AgF₁₂Sb₂ [P-1, #2]
functional: rVV10
cell volume V (Z = 1): 217.2 Å³

NaO₁₂Ra₄Sb₃ [Im-3m, #229]
functional: r²SCAN
cell volume V: 597.2 Å³
number of atoms in the cell: 40

Ti3VMoC5 [Cm]
functional: PET-OMat-S (machine-learned potential)
cell volume V: 198.9 Å³
number of formula units Z: 2

S [P3221]
functional: revPBE+D3
cell volume V: 72.40 Å³
number of atoms in the cell: 3

ordered CuIn₀.₅Al₀.₅O₂ [C2/m, #12]
functional: GGA-PBE
cell volume V: 196.0 Å³
number of atoms in the cell: 16

BaSr4Nb5O15 [P4/mmm]
functional: r²SCAN
cell volume V: 332.0 Å³
number of atoms in the cell: 25
volume per atom: 13.28 Å³

intermetallic SrCo₂Ga₉ [P6/mmm, #191]
functional: GGA-PBE
cell volume V: 213.4 Å³
number of formula units Z: 1

intermetallic Ir₇Ga [Fm-3m, #225]
functional: HSE
cell volume V (Z = 4): 447.9 Å³

intermetallic Y₂Ni₂Sn [Immm, #71]
functional: GGA-PBE
cell volume V (10 atoms): 201.7 Å³

AsNSr₃ [C2/m, #12]
functional: r²SCAN+rVV10
cell volume V (Z = 4): 523.2 Å³
volume per atom: 26.16 Å³

magnesium iron tin oxide (MgFeSn₂O₆) [R3, #146]
functional: r²SCAN
cell volume V (hexagonal axes): 343.6 Å³
number of atoms in the cell: 30
volume per atom: 11.45 Å³

iron aluminum silicide (FeAlSi) [I4mm, #107]
functional: r²SCAN
cell volume V: 72.42 Å³
number of formula units Z: 2

hcp Pd [P63/mmc]
functional: r²SCAN
cell volume V: 30.09 Å³
number of atoms in the cell: 2

titanium zinc antimonide (Ti₅ZnSb₃) [P6₃/mcm, #193]
functional: r²SCAN
cell volume V: 318.2 Å³
number of atoms in the cell: 18
volume per atom: 17.68 Å³

magnesium cadmium zinc telluride (MgCdZn₄Te₆) [P3m1, #156]
functional: r²SCAN
cell volume V (Z = 1): 366.0 Å³

BaCuFS [P4/nmm, #129]
functional: vdW-DF2
cell volume V: 167.6 Å³
number of formula units Z: 2
volume per atom: 20.95 Å³

lead zirconium oxide (PbZrO₃) [Amm2, #38]
functional: HSE
cell volume V: 146.0 Å³
number of formula units Z: 2

ordered RbKAgAs₀.₅P₀.₅ [Pm, #6]
functional: PET-OMAD-S+D3(BJ) (machine-learned potential)
cell volume V: 218.7 Å³
number of atoms in the cell: 8

intermetallic Ag₃Zn₅Al₃ [R3m, #160]
functional: r²SCAN
cell volume V (hexagonal axes): 513.1 Å³
number of atoms in the cell: 33
volume per atom: 15.55 Å³

BrO₃Rb [R3m, #160]
functional: r²SCAN+D4
cell volume V (hexagonal axes, 15 atoms): 264.4 Å³

CuCl [Pnnm]
functional: r²SCAN+rVV10
cell volume V (Z = 4): 148.8 Å³

Ag₃AsSe₃ [R3c, #161]
functional: r²SCAN
cell volume V (hexagonal axes, 42 atoms): 1004 Å³

Br₉Rb₃Sb₂ [P-3m1, #164]
functional: r²SCAN0
cell volume V: 517.9 Å³
number of atoms in the cell: 14

LaYGaSi [F-43m]
functional: HSE12
cell volume V: 386.3 Å³
number of atoms in the cell: 16